Simulation summary

formula & symmetry & system & functional & result & experimental value \\
\hline
Ba2SeH2 & I4/mmm & -0.5% biaxial strain in the (100) plane & r²SCAN & minimum optical phonon frequency ω$_{min}$ at the Γ point (imaginary modes negative) 72.92 cm-1 & - \\
ordered AuMg$_{0.5}$Zn$_{0.5}$ & P4/mmm & - & LDA & minimum optical phonon frequency ω$_{min}$ at the Γ point (imaginary modes negative) 69.01 cm-1 & - \\
U-Zn-Ga compound UZnGa & P6$_3$/mmc & - & SevenNet-0 (machine-learned potential) & minimum optical phonon frequency ω$_{min}$ at the Γ point (imaginary modes negative) 50.72 cm-1 & - \\
NiAs-type TiSe & P6$_3$/mmc & (11$\bar{2}$0) biaxial strain, ε = -1% & PET-MAD-S 1.6 (machine-learned potential) & minimum optical phonon frequency ω$_{min}$ at the Γ point (imaginary modes negative) 175.1 cm-1 & - \\
spinel Ni$_2$GeO$_4$ & - & (001) biaxial strain, ε = -2% & r²SCAN & minimum optical phonon frequency ω$_{min}$ at the Γ point (imaginary modes negative) 164.5 cm-1 & - \\
Ti-Au compound TiAu$_2$ & I4/mmm & - & PET-OMat-S (machine-learned potential) & minimum optical phonon frequency ω$_{min}$ at the Γ point (imaginary modes negative) 109.2 cm-1 & - \\
AlGaB$_2$Sb$_4$ & Pmm2 & - & r²SCAN & minimum optical phonon frequency ω$_{min}$ at the Γ point (imaginary modes negative) 64.37 cm-1 & - \\
Mg-Fe-Pt compound MgFePt$_2$ & P4/mmm & (001) biaxial strain, ε = +1% & r²SCAN & minimum optical phonon frequency ω$_{min}$ at the Γ point (imaginary modes negative) 76.22 cm-1 & - \\
A15 AuTa$_3$ & Pm$\bar{3}$n & - & SevenNet-l3i5 (machine-learned potential) & minimum optical phonon frequency ω$_{min}$ at the Γ point (imaginary modes negative) 44.74 cm-1 & - \\
SiO$_2$ & Ibam & ε_[100] = -2.4%, uniaxial & r²SCAN & minimum optical phonon frequency ω$_{min}$ at the Γ point (imaginary modes negative) -42.42 cm-1; mean high-frequency relative permittivity 2.380; orientationally averaged refractive index in the long-wavelength limit 1.543 & unstrained SiO2 (amorphous): electronic permittivity 2.15 (high-frequency dielectric constant), refractive index 1.46 (infrared) \\
Nb-W-Mo compound Nb$_4$W$_3$Mo$_2$ & P$\bar{3}$m1 & - & r²SCAN & minimum optical phonon frequency ω$_{min}$ at the Γ point (imaginary modes negative) 109.5 cm-1 & - \\
RhSrGeSi$_2$ & I4mm & - & PET-OMat-S (machine-learned potential) & minimum optical phonon frequency ω$_{min}$ at the Γ point (imaginary modes negative) 114.3 cm-1 & - \\